First-principles data

We ran r²SCAN on Y5ScAl4 in P4/mmm and found that its unit cell volume is 246.9 Å³, its number of formula units Z is 1 and its volume per atom is 24.69 Å³. When ZrWN2 in #123 is calculated with SevenNet-l3i5 (machine-learned potential), the unit cell volume (Z = 1) is 45.52 Å³ and the volume per atom is 11.38 Å³.